Q: What does r2SCAN give for the (101) surface of Y4CON2 (I4/mmm) (ending in half a plane of YO over YN)?
A: The tensile surface stress averaged over directions is 0.5 N/m.

Task: estimate the r2SCAN result for a Cu1 P1 Se1(011) slab (#62) (top layer CuP, then Se).
Answer: tensile surface stress averaged over directions 0.8 N/m

Q: What does r2SCAN give for a hcp aluminium(10-11) slab (top layer Al, then Al)?
A: The tensile surface stress averaged over directions is 2.1 N/m.

Q: What does r2SCAN give for a Co1 Hf4 P1(101) slab (#124) (top layer 2 Hf, then CoP)?
A: The tensile surface stress averaged over directions is 2.4 N/m.

Task: estimate the r2SCAN result for the (101) surface of Rh2MnSb (I4/mmm) (ending in half a plane of Mn over Rh).
Answer: tensile surface stress averaged over directions 1.0 N/m

Task: estimate the r2SCAN+rVV10 result for the (001) surface of C22H20CuN4O6 (P-1) (ending in H (out of CH) over O, H, CN (out of C2N), C, H, C, C (out of C2N), H, C (out of CH) and H).
Answer: tensile surface stress averaged over directions 0.1 N/m

Task: estimate the r2SCAN result for the (100) surface of Zr2TiAg (P4/mmm) (ending in half a plane of TiAg over 2 Zr).
Answer: tensile surface stress averaged over directions 2.2 N/m

Task: estimate the r2SCAN result for an Au1 In2 Pt1(10-11) slab (#164) (top layer a half layer of Pt, then In).
Answer: tensile surface stress averaged over directions 0.3 N/m

Q: What does r2SCAN+rVV10 give for a niobium tetratelluride(210) slab (#124) (top layer Te, then Te, a half layer of Te and Te)?
A: The tensile surface stress averaged over directions is 0.2 N/m.

Q: What does r2SCAN give for a Co3 Y1(01-12) slab (#166) (top layer 3 Co, then Y)?
A: The tensile surface stress averaged over directions is 2.0 N/m.

Q: What does r2SCAN give for a Mo2 V1 W1(111) slab (#225) (top layer a half layer of V, then Mo)?
A: The tensile surface stress averaged over directions is 1.9 N/m.

Task: estimate the r2SCAN result for an Al1 Pd2(100) slab (#62) (top layer Pd, then Pd and Al).
Answer: tensile surface stress averaged over directions 0.9 N/m

Q: What does r2SCAN give for an Al2 Mo5 W1(001) slab (#115) (top layer a half layer of Mo, then Mo2Al)?
A: The tensile surface stress averaged over directions is 2.3 N/m.

Task: estimate the r2SCAN result for a Co1 Dy1 In5(100) slab (#123) (top layer a half layer of In, then DyCoIn2).
Answer: tensile surface stress averaged over directions 1.9 N/m

Q: What does r2SCAN give for a divanadium trisulfide(001) slab (#2) (top layer a half layer of S, then V, 2 S, 2 V, 2 S, V, 2 S and V)?
A: The tensile surface stress averaged over directions is 0.0 N/m.

Task: estimate the r2SCAN result for a C1 N1 Ti2(10-11) slab (#166) (top layer a half layer of N, then Ti).
Answer: tensile surface stress averaged over directions -0.2 N/m

Q: What does r2SCAN give for a Nb5 Se4(100) slab (#87) (top layer Se, then Nb)?
A: The tensile surface stress averaged over directions is 0.4 N/m.

Task: estimate the r2SCAN result for a tetragonal perovskite strontium tantalum oxynitride(100) slab (top layer O, then SrTaN).
Answer: tensile surface stress averaged over directions 1.0 N/m

Task: estimate the r2SCAN result for a strontium copper tungstate(001) slab (#87) (top layer a half layer of Sr, then O).
Answer: tensile surface stress averaged over directions -0.8 N/m

Task: estimate the r2SCAN+rVV10 result for the (010) surface of Zn3TeSe2 (Cc) (ending in ZnTeSe over Zn).
Answer: tensile surface stress averaged over directions 0.5 N/m

Task: estimate the r2SCAN result for the (010) surface of UO2(IO3)2 (P21/c) (ending in O over I).
Answer: tensile surface stress averaged over directions 0.0 N/m

Task: estimate the r2SCAN result for an In8 Mg1(301) slab (#139) (top layer In8 Mg1, then In8 Mg1).
Answer: tensile surface stress averaged over directions 0.4 N/m

Task: estimate the r2SCAN result for an In1 Ni4 Sb3 Sr2(112) slab (#115) (top layer NiSb, then Sr2Ni2InSb).
Answer: tensile surface stress averaged over directions -0.1 N/m

Q: What does r2SCAN give for the (311) surface of Gd2CuO4 (Cmce) (ending in half a plane of O over 2 O and Gd2O)?
A: The tensile surface stress averaged over directions is 1.8 N/m.